{"compound": "Mn2AsO6", "space_group": "P42/mnm, no. 136", "method": "r2SCAN+U", "volume dependence of the magnetic moment, ∂ln m/∂ln V": 0.34, "modulus of hydrostatic compression [GPa]": 209}
{"compound": "V2CrCo3", "space_group": "Cmmm", "method": "r2SCAN meta-GGA", "volume dependence of the magnetic moment, ∂ln m/∂ln V": 0.99, "modulus of hydrostatic compression [GPa]": 199}
{"compound": "Ba3PtO5", "space_group": "P4/mbm", "method": "r2SCAN meta-GGA", "volume dependence of the magnetic moment, ∂ln m/∂ln V": 0.09, "modulus of hydrostatic compression [GPa]": 75.4}
{"compound": "NiPtSnO6", "space_group": "P42nm", "method": "r2SCAN+U", "volume dependence of the magnetic moment, ∂ln m/∂ln V": 3.26, "modulus of hydrostatic compression [GPa]": 159}
{"compound": "Nb2Fe3Al", "space_group": "P63/mmc, no. 194", "method": "r2SCAN meta-GGA", "volume dependence of the magnetic moment, ∂ln m/∂ln V": 1.79, "modulus of hydrostatic compression [GPa]": 164}
{"compound": "Ca3Fe2Sn7", "space_group": "Cmmm, no. 65", "method": "r2SCAN meta-GGA", "volume dependence of the magnetic moment, ∂ln m/∂ln V": 1.03, "modulus of hydrostatic compression [GPa]": 51.0}
{"compound": "Cu2O3", "space_group": "Ia-3, no. 206", "method": "r2SCAN meta-GGA", "volume dependence of the magnetic moment, ∂ln m/∂ln V": 1.03, "modulus of hydrostatic compression [GPa]": 186}
{"compound": "Ti5V8", "space_group": "R-3m", "method": "r2SCAN meta-GGA", "volume dependence of the magnetic moment, ∂ln m/∂ln V": 4.58, "modulus of hydrostatic compression [GPa]": 123}
{"compound": "Hf2Fe5GaB2", "space_group": "Pbam, no. 55", "method": "r2SCAN meta-GGA", "volume dependence of the magnetic moment, ∂ln m/∂ln V": 2.54, "modulus of hydrostatic compression [GPa]": 159}
{"compound": "Fe6ZnInN2", "space_group": "R-3m, no. 166", "method": "r2SCAN meta-GGA", "volume dependence of the magnetic moment, ∂ln m/∂ln V": 0.97, "modulus of hydrostatic compression [GPa]": 158}
{"compound": "Sc6IrSb2", "space_group": "P-62m, no. 189", "method": "r2SCAN meta-GGA", "volume dependence of the magnetic moment, ∂ln m/∂ln V": 0.35, "modulus of hydrostatic compression [GPa]": 82.6}
{"compound": "rock-salt GdBi", "method": "r2SCAN+rVV10", "volume dependence of the magnetic moment, ∂ln m/∂ln V": 0.03, "modulus of hydrostatic compression [GPa]": 58.2}